Simulation summary

Crystal	Space group	Theory	Result
BaZnGe	P-6m2	OFR2	volume of the unit cell (Z = 1) 79.60 Å³; volume per atom 26.53 Å³
Pt4S5Te3	P3m1	DFT-LDA	unit-cell volume 246.8 Å³; number of formula units Z 1; volume per atom 20.56 Å³
Ge3As2P	C2/m	HSE06+D3	cell volume 554.6 Å³; number of formula units Z 4
Os2Si3	Pbcn	SCAN	conventional cell volume 551.6 Å³; number of atoms in the cell 40; volume per atom 13.79 Å³